Computed values

(001) Y₃MoO₇ surface [C222₁], top layer Y₂O₃, then 2 O and, on the other side, top layer 2 O, then YMo; r2SCAN+U; mean surface energy γ 1.29 J/m2; mean direction-averaged surface stress (tensile positive) 0.6 N/m
LuTiO₃Br [C2/m]; DFT (r2SCAN); density of states effective mass for electrons 9.2 mₑ; effective DOS N_c (T = 300 K) 7e+20 cm⁻³; splitting between the lowest and second-lowest conduction bands 0.29 eV; effective mass of holes 2.0 mₑ; DOS effective mass m*_DOS (holes) 3.5 mₑ; effective density of states in the valence band at 300 K 1.6e+20 cm⁻³